Crystal & Symmetry & Theory & Result \\
\hline
AlPSnS & P3m1 & HLE16 & average ε∞ 6.184; n∞ (orientational average) 2.487 \\
lacunar spinel GaMo4S8 & F-43m & DFT-r2SCAN & magnitude of the Mo quadrupole coupling constant 1.70 MHz; highest Mo NQR frequency 0.510 MHz \\